crystal, symmetry, functional, remark, magnetic moment [μB per formula unit]
CrRuP₂, Cmc2₁, DFT (r2SCAN), -, 0.00
perovskite InCrO₃, -, DFT (r2SCAN), not the ground state, 3.0